Simulation summary

Compound; Space group; System; Functional; Remark; Result
LiSrP3O9; P-1; (001) surface, ending in O over P, O, O and 2 O; r2SCAN meta-GGA; -; surface energy 0.53 J/m²
BaGeS₂; P2₁/c; temp. 300 K; r²SCAN+rVV10; -; "frequency below which heat is carried in 100 nm grains (50%) 46 cm-1; frequency below which heat is carried in 100 nm grains (90%) 173 cm-1"
ZnMnCr2F8; C2/m; at 300 K; r²SCAN+U; -; "frequency below which heat is carried in 100 nm grains (50%) 81 cm-1; frequency below which heat is carried in 100 nm grains (90%) 244 cm-1"
Ag5Se2F; Cm; -; r2SCAN meta-GGA; -; volume 18.8 Å³ per atom
Mn₄Te₃Se; P6̄m2; -; HSE06 hybrid DFT; -; "calculated least direct gap 1.87 eV; calculated band gap with spin-orbit coupling 1.22 eV"
Be₂SnGeP₄; I4̄; -; r2SCAN meta-GGA; signs depend on the cell's orientation; "ions' part of the Pockels coefficient (r63) 0.07 pm/V; ions' part of the Pockels coefficient (r41) 0.40 pm/V; ions' part of the Pockels coefficient (r51) -0.01 pm/V; ions' part of the Pockels coefficient (r13) -0.09 pm/V"
Na2UBr6; P-3m1; -; r²SCAN+U; -; bulk modulus 15 GPa
AuInSn₂; P4mm; -; MACE-MPA-0 (machine-learned potential); -; "elastic constant C44 9.05 GPa; Poisson's ratio (Hill average) 0.439; longitudinal speed of sound in a polycrystal 2.582 km/s; transverse speed of sound in a polycrystal 0.854 km/s; elastic Debye temperature 99.43 K"